First-principles data

Q: What does r2SCAN give for CoRh2Pt (space group I-4m2)?
A: The magnetisation is 0.63 T and the spin polarisation at Fermi level is -7 %.

Q: What does CCSD(T) embedded in RPA+ give for interstitial Na diffusion in α-quartz SiO2 (q = +1) (remark: this method missed its lab check)?
A: The migration barrier (along [0 0 1]) is 0.12 eV.

Task: estimate the HSE06 result for tetragonal ordered Cs0.5Rb0.5InCl4 (space group #82).
Answer: theoretical band gap 5.2 eV

Q: What does r2SCAN give for monoclinic La3Mg7Pd4 (space group #12)?
A: The electrons per atom (filled shells, La 5d) is 2.5, the band centre from the Fermi level (filled shells, La 5d) is -1.99 eV, the electrons per atom (filled shells, La 4f) is 0.2, the band centre from the Fermi level (filled shells, La 4f) is -1.69 eV, the electrons per atom (filled shells, Pd 4d) is 9.5 and the band centre from the Fermi level (filled shells, Pd 4d) is -3.31 eV.

Q: What does PBEsol give for monoclinic HfSnO4 (space group #14) (remark: without LO-TO splitting)?
A: The highest zone-center phonon frequency is 767 cm⁻¹.

Task: estimate the r2SCAN result for hexagonal FePd3 (space group #194) (remark: metallic, and in good metals electrons carry most of the heat).
Answer: bulk over shear modulus 3.79, longitudinal sound speed 4.81 km/s, transverse sound speed 2.12 km/s, mean sound speed 2.40 km/s, Debye temperature 293 K and minimum lattice thermal conductivity 0.85 W/(m K)

Task: estimate the PBEsol result for tetragonal CrInAl2 (space group #139).
Answer: formation energy 0.1 eV per atom

Q: What does r2SCAN give for orthorhombic ordered Sr0.5Ca0.5RhIn2 (space group #38) (remark: metallic, and in good metals electrons carry most of the heat)?
A: The bulk over shear modulus is 2.38, the longitudinal sound speed is 3.72 km/s, the transverse sound speed is 1.93 km/s, the mean sound speed is 2.16 km/s, the Debye temperature is 226 K and the minimum lattice thermal conductivity is 0.52 W/(m K).

Q: What does r2SCAN give for La3AsO3 (space group C2/m)?
A: The energy above hull is 26 meV/atom, the cohesive energy is 6.44 eV/atom and the density is 6.06 g/cm³.

Task: estimate the SevenNet-0 (machine-learned potential) result for ScAuIn (space group P-62m).
Answer: shear modulus (Hill average) 11.89 GPa, Young's modulus (Hill average) 34.06 GPa, elastic constant C11 105.9 GPa, elastic constant C12 81.77 GPa, elastic constant C13 76.10 GPa and elastic constant C33 86.50 GPa

Task: estimate the r2SCAN result for a (10-10) slab of NiAs-type NbS (top layer S, then 2 Nb).
Answer: surface energy 0.8 J/m²

Q: What does HSE06 give for rhombohedral MnPt3O8 (space group #166)?
A: The theoretical band gap is 3.2 eV.